Simulation summary

We ran r2SCAN meta-GGA on cadmium zinc tin nitride (CdZnSn2N4) [Pmn21] and found that its magnetic moment per formula unit is 0.00 μB.
We ran r2SCAN meta-GGA on RuCo4Cu3 [Pmmm] (remark: another spin order may be lower) and found that its net magnetic moment is 9.24 μB per formula unit.
We ran r2SCAN+U on magnesium indium vanadium oxide (Mg3InV16O36) [I4] (remark: the magnetic order is undecided) and found that its total spin moment is 1.00 μB per formula unit.
We ran DFT (PBEsol) on Co4Zr3Ge2Si2 [Immm] and found that its total spin moment per formula unit is 0.00 μB.
We ran r2SCAN meta-GGA on α-osmium tetraphosphide [P21/c] and found that its net magnetic moment is 0.00 μB per formula unit.
When sodium trifluorostannate (NaSnF3) [R3c] is calculated with DFT (PBEsol), the magnetic moment is 0.00 μB/formula unit.
We ran r2SCAN meta-GGA on CaSi2CN2 [Cc] and found that its net magnetic moment is 0.00 μB per formula unit.
We ran DFT (PBE) on cadmium manganese telluride (CdMn3Te4) [P-3m1] (remark: another spin order may be lower) and found that its magnetic moment per formula unit is 4.93 μB.
We ran DFT (PBE) on TiWCo3Ni3 [Pmm2] (remark: another spin order may be lower) and found that its total magnetic moment is 0.54 μB per formula unit.
When thallium tungstate (Tl2WO4) [P-1] is calculated with r2SCAN+rVV10, the total magnetic moment is 0.00 μB/formula unit.
When cesium copper gold selenide (Cs16Cu15AuSe16) [C2/m] is calculated with HSEsol, the magnetic moment is 0.00 μB/formula unit.
When TiFeGa [Pnma] is calculated with r2SCAN meta-GGA, the net moment is 1.75 μB/formula unit.
When In4GeP4F25Br [P1] is calculated with r2SCAN meta-GGA, the total spin moment is 0.00 μB/formula unit.
We ran r2SCAN+rVV10 on cobalt gold telluride (Co2AuTe4) [Fd-3m] and found that its magnetic moment per formula unit is 0.00 μB.
We ran r2SCAN+rVV10 on Cs2LiVF6 [I4/mmm] and found that its net magnetic moment is 2.0 μB/formula unit.
When Zr2Hf2HgSr2BaO12 [C2] is calculated with r2SCAN meta-GGA, the magnetic moment is 0.00 μB/formula unit.
We ran r2SCAN meta-GGA on Zr4B6Se [P-6m2] and found that its net magnetic moment is 0.00 μB per formula unit.
We ran PBE+U on Mn4Sb2Sn2O13 [P1] and found that its net moment is 0.00 μB/formula unit.
We ran r2SCAN+rVV10 on cadmium zinc tin nitride (CdZn2Sn3N6) [Pna21] and found that its magnetic moment per formula unit is 0.00 μB.
We ran r2SCAN meta-GGA on lanthanum arsenide (LaAs5) [P21/m] and found that its magnetic moment per formula unit is 0.00 μB.
When SrAgMnF6 [C2/c] is calculated with r2SCAN meta-GGA (remark: another spin order may be lower), the magnetic moment per formula unit is 4.00 μB.
When cesium trifluoride (CsF3) [Pnnm] is calculated with r2SCAN meta-GGA, the total magnetic moment is 0.00 μB per formula unit.
We ran r2SCAN meta-GGA on magnesium rhodium boride (MgRh2B2) [C2/c] and found that its total magnetic moment per formula unit is 0.00 μB.
When potassium zirconium iridium oxide (K2ZrIrO6) [Fm-3m] is calculated with r2SCAN meta-GGA, the total magnetic moment is 0.00 μB/formula unit.